Simulation summary

vaterite-type GdBO₃ (space group C2/c) by r²SCAN -> unit cell volume (Z = 12) 679.2 Å³
BiCrO₃ (space group P4mm) by GGA-PBEsol (remark: not the ground state) -> unit cell volume (5 atoms) 58.98 Å³, volume per atom 11.80 Å³